Computed values

With r2SCAN, we obtain for TlInS2 (R-3m, #166) a √⟨u²⟩ per Cartesian component for Tl at 298 K of 0.166 Å, a √⟨u²⟩ per Cartesian component for In at 298 K of 0.101 Å and a √⟨u²⟩ per Cartesian component for S at 298 K of 0.103 Å. With r2SCAN+rVV10, we obtain for Rb3NaTh2S6 (C2/m, #12) a √⟨u²⟩ per Cartesian component for Rb at 298 K of 0.133 Å, a √⟨u²⟩ per Cartesian component for Na at 298 K of 0.148 Å, a √⟨u²⟩ per Cartesian component for Th at 298 K of 0.089 Å and a √⟨u²⟩ per Cartesian component for S at 298 K of 0.108 Å. Calculations on CaAl2Se2S2 (Cccm, #66) with r2SCAN yield a √⟨u²⟩ per Cartesian component for Ca at 298 K of 0.132 Å, a √⟨u²⟩ per Cartesian component for Al at 298 K of 0.101 Å, a √⟨u²⟩ per Cartesian component for Se at 298 K of 0.105 Å and a √⟨u²⟩ per Cartesian component for S at 298 K of 0.106 Å.